Crystal & Space group & Functional & Result \\
\hline
Ti4Mn4Al & P3m1 & r2SCAN+DMFT at 600 K with a fixed double counting & minimum of the magnetic-ion character at the VBM and at the CBM (DMFT, 0 if gapless or if the gap is set by a wide band) 0.00 %; electronic heat capacity coefficient by DMFT 44.1 mJ/(mol K²) \\
LaMnOSe$_{2}$ & C2/m, No. 12 & DFT (r2SCAN) & energy above hull (E$_{hull}$) 2 meV per atom; cohesive energy (E$_{coh}$) 5.11 eV/atom; total density of states (TDOS) at E$_{F}$ 0.26 per eV per atom; bare electronic specific heat coefficient γ 3.10 mJ/(mol K²); density 6.25 g/cm3 \\
Pb3Mg3(TeO6)(PO4)2 & P321 & DFT (r2SCAN) & C$_{V}$ at 50 K 113 J/(mol K); C$_{V}$ at 100 K 205 J/(mol K); C$_{V}$ at 200 K 331 J/(mol K); C$_{V}$ at 298 K 412 J/(mol K); C$_{V}$ at 600 K 515 J/(mol K); C$_{V}$ at 1000 K 550 J/(mol K) \\
Na$_{2}$Al(OH)$_{4}$Cl & P4/nmm, No. 129 & DFT (r2SCAN) & C$_{V}$ at 50 K 38 J/(mol K); C$_{V}$ at 100 K 96 J/(mol K); C$_{V}$ at 200 K 156 J/(mol K); C$_{V}$ at 298 K 192 J/(mol K); C$_{V}$ at 600 K 240 J/(mol K); C$_{V}$ at 1000 K 260 J/(mol K) \\
Y5Ag4Ga & P4/mmm & DFT (r2SCAN) & energy above hull (E$_{hull}$) 17 meV per atom; cohesive energy (E$_{coh}$) 3.89 eV/atom; total density of states (TDOS) at E$_{F}$ 0.58 per eV per atom; bare electronic specific heat coefficient γ 13.6 mJ/(mol K²); density 6.65 g/cm3 \\
Co$_{6}$ZnP$_{4}$ & P-6m2, No. 187 & DFT (r2SCAN) & energy above hull (E$_{hull}$) 25 meV per atom; cohesive energy (E$_{coh}$) 4.35 eV/atom; total density of states (TDOS) at E$_{F}$ 0.34 per eV per atom; bare electronic specific heat coefficient γ 8.7 mJ/(mol K²); density 7.41 g/cm3 \\
Ca$_{3}$CdTe$_{4}$ & P-43m, No. 215 & r2SCAN+rVV10, harmonic, at constant volume & molar heat capacity at constant volume at 298 K (harmonic, r²SCAN) 192.8 J/(mol K) \\
VSnGe & P3$_{2}$12, No. 153 & PBEsol+DMFT & linear specific heat coefficient γ 12.234 mJ/(mol K²) \\